When Ge2HfTiO6 (P4/mmm) is calculated with GGA-PBE, the cell volume V is 127.9 Å³ and the number of atoms in the cell is 10.
When Rb4ZrTiSb4 (I222) is calculated with r2SCAN meta-GGA, the volume of the unit cell is 850.2 Å³ and the number of atoms in the cell is 20.
When La5Mg4Cu4 (I4/m) is calculated with r2SCAN meta-GGA, the volume of the unit cell is 644.8 Å³ and the number of formula units Z is 2.
We ran SOGGA on silver gallium telluride (AgGaTe2) (I-42d) and found that its unit cell volume (16 atoms) is 470.6 Å³.
When RbPbSnTe2Cl (Pmn21) is calculated with HSE06 hybrid DFT, the conventional cell volume is 844.1 Å³ and the number of formula units Z is 4.
We ran GGA-PBEsol on Y2MnO5 (C2/m) and found that its cell volume (32 atoms) is 402.2 Å³.
We ran PBE+D3(BJ) on SnSSe (P2/m) (remark: doubtful) and found that its unit cell volume is 144.5 Å³ and its number of formula units Z is 2.
When CoNi3Al4 (Pm) is calculated with GGA-PBEsol, the volume of the unit cell is 95.27 Å³, the number of atoms in the cell is 8 and the volume per atom is 11.91 Å³.
When Sr3Cu2Sc2O5Se2 (I4/mmm) is calculated with r2SCAN meta-GGA, the cell volume V (Z = 2) is 448.6 Å³.
When Au3Si (Pmmn) is calculated with r2SCAN meta-GGA, the volume of the unit cell is 141.1 Å³ and the number of atoms in the cell is 8.
When VRu3 (Pm-3m) is calculated with MS-B86bl, the unit cell volume (4 atoms) is 53.80 Å³ and the volume per atom is 13.45 Å³.
When Zn4Hg2S5Se (P3m1) is calculated with PET-OMat-S (machine-learned potential), the unit-cell volume (12 atoms) is 274.3 Å³.